First-principles data

compound, space group, method, result
Zn2NiTa2O8, "C2/c, #15", r²SCAN+U, conventional cell volume (Z = 4) 576.2 Å³
MnCoGa, "Pnma, #62", DFT-r2SCAN, conventional cell volume 154.0 Å³; number of atoms in the cell 12
L12 ZnPt3, Pm-3m, DFT-PBE, conventional cell volume (Z = 1) 60.52 Å³; volume per atom 15.13 Å³
Tutton salt Cs2Mg(SeO4)2·6H2O, -, DFT-r2SCAN, conventional cell volume (Z = 2) 766.9 Å³; volume per atom 12.37 Å³
In4Al2N3Sb3, P3m1, rev-vdW-DF2, conventional cell volume (12 atoms) 250.4 Å³; volume per atom 20.87 Å³
α-cristobalite GeO2, -, r²SCAN+SOC, conventional cell volume (12 atoms) 176.6 Å³
MoReSe4, P-6m2, PBE+D3(BJ), conventional cell volume (Z = 1) 115.8 Å³
NiAu2(NH3)2(CN)4, "C2/c, #15", r²SCAN+rVV10, conventional cell volume (76 atoms) 1010 Å³; volume per atom 13.29 Å³
SrMgF4, "I4_1/a, #88", PET-MAD-S 1.6+D3(BJ) (machine-learned potential), conventional cell volume 335.8 Å³; number of formula units Z 4; volume per atom 13.99 Å³
InAlSb2, "Amm2, #38", DFT-r2SCAN, conventional cell volume 217.1 Å³; number of formula units Z 2; volume per atom 27.14 Å³
TlAgSO4, "P6_3, #173", DFT-r2SCAN, conventional cell volume 239.0 Å³; number of atoms in the cell 14; volume per atom 17.07 Å³
K2NaWF6, "Fm-3m, #225", DFT-PBE, conventional cell volume (40 atoms) 646.0 Å³; volume per atom 16.15 Å³
MgZnF4, "Cmmm, #65", RPBE, conventional cell volume 150.4 Å³; number of formula units Z 2
NaSc2Ti4Nb4N11, "P-3m1, #164", DFT-r2SCAN, conventional cell volume (Z = 1) 230.1 Å³
Ba3Au2P4, "C2/m, #12", HISS, conventional cell volume 444.4 Å³; number of atoms in the cell 18; volume per atom 24.69 Å³
InGaN2, "R-3m, #166", PBE+D4, conventional cell volume (hexagonal axes) 132.4 Å³; number of atoms in the cell 12; volume per atom 11.03 Å³
MgZnPt6, "Fm-3m, #225", DFT-PBEsol, conventional cell volume 471.4 Å³; number of formula units Z 4
HgBi2, Fmmm, DFT-PBE, conventional cell volume (24 atoms) 775.6 Å³
PbInSeI, "Pmmn, #59", r²SCAN+rVV10, conventional cell volume 255.9 Å³; number of formula units Z 2
fcc Ca, "Fm-3m, #225", DFT-PBEsol, conventional cell volume (4 atoms) 162.3 Å³
RbTaO3, Pm-3m, DFT (LDA), conventional cell volume (5 atoms) 63.72 Å³
TaSi2, "Fddd, #70", MACE-MPA-0 (machine-learned potential), conventional cell volume (Z = 8) 348.3 Å³; volume per atom 14.51 Å³
Li4VO4F, Cc, DFT-r2SCAN, conventional cell volume (Z = 4) 440.0 Å³
VFeNiGa, "I-4m2, #119", DFT-r2SCAN, conventional cell volume 96.08 Å³; number of atoms in the cell 8; volume per atom 12.01 Å³